Calculated properties

* La5Ru in C2/m, #12: r2SCAN meta-GGA distance to the convex hull 95 meV per atom, cohesive energy per atom 4.43 eV atom⁻¹, density of states at the Fermi level 0.74 per eV per atom, band-structure Sommerfeld coefficient γ_band 10.44 mJ/(mol K²), mass density 6.64 g/cc
* silver tin diselenide (AgSnSe2) in P4/mmm, #123: r2SCAN meta-GGA distance to the convex hull 68 meV per atom, cohesive energy per atom 3.07 eV atom⁻¹, density of states at the Fermi level 0.49 per eV per atom, band-structure Sommerfeld coefficient γ_band 4.64 mJ/(mol K²), mass density 6.84 g/cc, DFT+SOC formation energy -0.263 eV atom⁻¹ [experiment: AgSnSe2 (Fm-3m): formation enthalpy = -0.3236 eV/atom (298 K); AgSnSe2 (cubic, Fm-3m): density = 6.98 g/cm³ (X-ray density)]
* La2Ga2Si in Cmcm, #63: r2SCAN meta-GGA distance to the convex hull 9 meV per atom, cohesive energy per atom 4.45 eV atom⁻¹, density of states at the Fermi level 0.47 per eV per atom, band-structure Sommerfeld coefficient γ_band 5.50 mJ/(mol K²), mass density 6.00 g/cc
* La2Pt4GeSb3 in P-4m2, #115: r2SCAN meta-GGA distance to the convex hull 30 meV per atom, cohesive energy per atom 5.20 eV atom⁻¹, density of states at the Fermi level 0.42 per eV per atom, band-structure Sommerfeld coefficient γ_band 10.0 mJ/(mol K²), mass density 11.25 g/cc, DFT+SOC formation energy -0.966 eV atom⁻¹
* MnPd12Au3 in P4/mmm, #123: r2SCAN meta-GGA distance to the convex hull 1 meV per atom, cohesive energy per atom 4.06 eV atom⁻¹, density of states at the Fermi level 0.92 per eV per atom, band-structure Sommerfeld coefficient γ_band 34.6 mJ/(mol K²), mass density 12.97 g/cc, DFT+SOC formation energy -0.145 eV atom⁻¹
* RhPdCu in P4/nmm, #129: r2SCAN meta-GGA distance to the convex hull 77 meV per atom, cohesive energy per atom 4.48 eV atom⁻¹, density of states at the Fermi level 1.06 per eV per atom, band-structure Sommerfeld coefficient γ_band 7.53 mJ/(mol K²), mass density 11.23 g/cc
* YCu2Al3 in P6/mmm: r2SCAN meta-GGA distance to the convex hull 0.0 meV per atom, cohesive energy per atom 4.26 eV atom⁻¹, density of states at the Fermi level 0.25 per eV per atom, band-structure Sommerfeld coefficient γ_band 3.48 mJ/(mol K²), mass density 5.00 g/cc
* Sc4C2BiAs in P-6m2, #187: r2SCAN meta-GGA distance to the convex hull 47 meV per atom, cohesive energy per atom 5.45 eV atom⁻¹, density of states at the Fermi level 0.26 per eV per atom, band-structure Sommerfeld coefficient γ_band 4.88 mJ/(mol K²), mass density 5.73 g/cc, DFT+SOC formation energy -0.885 eV atom⁻¹
* LaPdAu2 in Pmmn, #59: r2SCAN meta-GGA distance to the convex hull 69 meV per atom, cohesive energy per atom 4.46 eV atom⁻¹, density of states at the Fermi level 0.34 per eV per atom, band-structure Sommerfeld coefficient γ_band 3.24 mJ/(mol K²), mass density 12.71 g/cc, DFT+SOC formation energy -0.746 eV atom⁻¹
* Ba2LaAu in P4mm, #99: r2SCAN meta-GGA distance to the convex hull 74 meV per atom, cohesive energy per atom 3.24 eV atom⁻¹, density of states at the Fermi level 0.86 per eV per atom, band-structure Sommerfeld coefficient γ_band 8.12 mJ/(mol K²), mass density 5.88 g/cc, DFT+SOC formation energy -0.390 eV atom⁻¹
* Sc3Cu8 in C2/m: r2SCAN meta-GGA distance to the convex hull 72 meV per atom, cohesive energy per atom 4.09 eV atom⁻¹, density of states at the Fermi level 0.45 per eV per atom, band-structure Sommerfeld coefficient γ_band 11.7 mJ/(mol K²), mass density 6.88 g/cc
* Sr12Zn5In in Immm, #71: r2SCAN meta-GGA distance to the convex hull 26 meV per atom, cohesive energy per atom 1.90 eV atom⁻¹, density of states at the Fermi level 0.69 per eV per atom, band-structure Sommerfeld coefficient γ_band 29.3 mJ/(mol K²), mass density 3.58 g/cc